Task: estimate the AM05 result for Sn incorporated on the Al sublattice (site 1 of 3) in AgAl₅ in P4/mmm, tetragonal (substituted fraction x = 1/20) (remark: doubtful).
Answer: density of states within about 0.4 eV of the Fermi level 0.354 states/eV per atom

Q: What does r2SCAN meta-GGA give for Y₂MnNpO₈ in C2/m, monoclinic?
A: The energy above hull is 165 meV/atom, the cohesive energy is 6.23 eV/atom, the density is 5.97 g/cm³ and the formation energy with spin-orbit coupling is -3.045 eV/atom.

Task: estimate the r2SCAN meta-GGA result for Ba₂IrGa₃ in P6₃/mmc, hexagonal.
Answer: states at the Fermi level 0.62 per eV per atom

Task: estimate the HSEsol result for PbGeSe₂ in P4/nmm, tetragonal (lattice parameters set to PbSnSe₂ values).
Answer: calculated smallest direct gap 0.725 eV

Task: estimate the r²SCAN+SOC result for Ba₃Si₂P₄ in C2/c, monoclinic (remark: The undoped crystal's own electrons and holes change the coefficient by 10 μV/K or more up to 10¹⁹ per cm³ at 900 K, and the second set's often at heavier doping and lower temperature too. Those values, of which some even have their sign reversed, hang on the gap, and on giving electrons and holes the same relaxation time. r2SCAN usually makes a gap too narrow. HSE06 gives these bands a gap of 1.24 eV).
Answer: undoped conductivity over relaxation time (600 K) 0.0015 ×10¹⁸ per Ω m s and undoped conductivity over relaxation time (900 K) 0.047 ×10¹⁸ per Ω m s

Q: What does r2SCAN meta-GGA give for Ba₃In₂Te₂S₄ in Imm2, orthorhombic?
A: The shear modulus is 14 GPa and the Young's modulus is 38 GPa.

Q: What does r2SCAN meta-GGA give for Y₂CuHfO₆ in C2/m, monoclinic?
A: The formation energy is -3.20 eV/atom.

Task: estimate the r2SCAN meta-GGA result for Ba₅CaAs₆ in Amm2, orthorhombic.
Answer: hole mass (harmonic mean over directions) 0.861 m_e and energy of mixing from CaAs and BaAs in the P-62m structure 13.09 meV/atom

Q: What does r2SCAN meta-GGA give for a (111) slab of antiperovskite Fe₃SnC (C termination above Fe₃Sn and, on the other side, Fe₃Sn termination above C)?
A: The mean surface energy is 1.65 J/m² and the mean tensile surface stress averaged over directions is 1.7 N/m.

Q: What does r2SCAN meta-GGA give for ZnGa2TeO6 in C2/c?
A: The elastic constant (C44) is 59.4 GPa, the elastic constant (C55) is 50.5 GPa, the elastic constant (C66) is 39.3 GPa, the elastic constant (C15) is -3.2 GPa, the elastic constant (C25) is 17.2 GPa and the elastic constant (C35) is 11.2 GPa.

Task: estimate the DFT-LDA result for ordered InSe₂.₅S₀.₅ in P1, triclinic ([001] axis strained uniaxially by +2%).
Answer: lowest optical phonon at the zone centre (negative if imaginary) 33.26 cm⁻¹

Q: What does r²SCAN+rVV10 give for C10H16Cl4N6Pd in P-1?
A: The electron effective mass is 1.80 m_e.

Task: estimate the HSE06 hybrid DFT result for Cd₄SnGeO₈ in C2/m, monoclinic ((010) biaxial strain, ε = +1%).
Answer: lattice constant a 11.35 Å, lattice constant b 6.290 Å, lattice constant c 6.329 Å, density 6.791 g/cm³, mean distance to the nearest neighbour 2.027 Å and shortest distance from Ge to its first shell of neighbours 1.861 Å

Task: estimate the r2SCAN meta-GGA result for Co₃Pd in I4/mmm, tetragonal.
Answer: resistivity times mean free path along worst axis 8.31 ×10⁻¹⁶ Ω m² and spin polarisation of current 54 %

Task: estimate the PET-OMat-S (machine-learned potential) result for LaNi₂SbAs in Cmcm, orthorhombic.
Answer: lowest optical phonon at the zone centre (negative if imaginary) -48.83 cm⁻¹

Q: What does HSE12 give for YHfNi in P4/nmm, tetragonal?
A: The density of states within about 0.2 eV of the Fermi level is 0.730 states/eV per atom.

Q: What does r²SCAN+D3(BJ) give for Na₂AgRhCl₆ in R3, rhombohedral?
A: The formation energy is -1.33 eV/atom.

Task: estimate the r2SCAN meta-GGA result for Y8IrGa2 in C2/m.
Answer: width of hyperbolic range 0.00 eV and mean interband ε2 from 800 to 2500 nm 35

Task: estimate the r2SCAN meta-GGA result for ZrPtZn₂ in F4̄3m, cubic.
Answer: density 10.73 g/cm³, mean distance to the nearest neighbour 2.757 Å, lattice constant a 6.368 Å and mean distance from the Pt site to its 8 nearest neighbours 2.757 Å

Q: What does r²SCAN+rVV10 give for Pt(NH3)2Cl2 in P-1?
A: The bulk over shear modulus is 2.30, the longitudinal sound speed is 2.82 km/s, the transverse sound speed is 1.48 km/s, the mean sound speed is 1.65 km/s, the Debye temperature is 219 K and the minimum lattice thermal conductivity is 0.64 W/(m K).

Task: estimate the r²SCAN+rVV10 with HSE06 band edges result for a cubic GaN (100)/HgCdTe₂ (001) [zincblende (100)] stack.
Answer: valence offset (film less substrate) -1.60 eV and conduction offset (film less substrate) 0.97 eV

Task: estimate the r²SCAN with HSE06 band edges result for Cs vacancy in CsLiCN2 in P2/c (remark: further charges may be stable).
Answer: unpaired electrons (charge 0) 1 and unpaired electrons (charge -1) 0.00

Task: estimate the r2SCAN meta-GGA result for weberite-type Gd₃NbO₇ in Cmcm, orthorhombic.
Answer: field gradient Vzz (Nb) -5.39 ×10²¹ V/m², field gradient's asymmetry (Nb) 0.78, quadrupole coupling size (Nb) 41.7 MHz and highest NQR line (Nb) 6.60 MHz

Q: What does r2SCAN meta-GGA give for VNiB in Cmcm, orthorhombic?
A: The unscreened plasma energy of free electrons is 3.48 eV, the least unscreened plasma energy over polarisations is 2.30 eV, the lowest plasmon is 11.96 eV, the sunlight absorbed by an opaque piece is 38 %, the daylight through a 10 nm film is 16 % and the width of hyperbolic range is 0.00 eV.

Q: What does r2SCAN meta-GGA give for La₃Cu₃Ga₈ in Immm, orthorhombic?
A: The resistivity times mean free path along worst axis is 48.9 ×10⁻¹⁶ Ω m².

Q: What does r²SCAN+rVV10 give for β-Al₂Te₃ in P2₁/c, monoclinic?
A: The shear modulus is 10.8 GPa, the Young's modulus is 27.0 GPa, the Poisson ratio is 0.25, the density is 4.36 g/cm³, the hydrostatic bulk modulus is 17.0 GPa and the universal anisotropy index is 1.9.
In the lab, Al2Te3 (phase not stated) shows a density of 4.5 g/cm³ (300 K).

Q: What does r2SCAN meta-GGA give for ordered Ge₀.₅Si₀.₅As in P2/m, monoclinic?
A: The static dielectric constant is 7.9.

Q: What does r2SCAN meta-GGA give for La₂AgIrO₆ in R3̄, rhombohedral?
A: The electron density of states mass is 2.6 m_e, the effective density of conduction states at 300 K is 1e+20 per cm³, the distance to the next conduction band of its spin is 0.27 eV, the hole mass is 7.5 m_e, the hole density of states mass is 7.2 m_e and the effective density of valence states at 300 K is 4.8e+20 per cm³.

Q: What does HSE06 hybrid DFT give for InSnSb in F4̄3m, cubic?
A: The formation energy is 0.20 eV/atom.

Task: estimate the r2SCAN meta-GGA result for MgHgS2 in Pna21.
Answer: formation energy -0.92 eV/atom

Task: estimate the r2SCAN meta-GGA result for SmRh₂Ge₂ in I4/mmm, tetragonal.
Answer: volume 17.8 Å³/atom

Task: estimate the r²SCAN+rVV10 result for BiAlO₃ (112̄0) grown on SiC (110) [F4̄3m].
Answer: shortest distance across 1.69 Å